Calculated properties

Q: What does the study of a defect (r2SCAN, against HSE06's band edges) give for Li(Zn) in Zn₂SnSiP₄ in I4̄?
A: The dopant E_form (mid-gap Fermi level) is 0.32 eV.